Calculated properties

## Ag2HgGeS4 (I-42m)
PET-OMAD-S+D3(BJ) (machine-learned potential) results
conventional cell volume (16 atoms): 347.2 Å³

## niobium germanide Nb2Ge (Pnma)
DFT-PBEsol results
conventional cell volume (12 atoms): 201.0 Å³

## 8H-SiC (P63mc)
DFT-PBE results
conventional cell volume (Z = 8): 169.0 Å³
volume per atom: 10.56 Å³

## titanium tantalum silicide Ti2TaSi3 (Pmmm)
DFT-r2SCAN results
conventional cell volume: 87.90 Å³
number of formula units Z: 1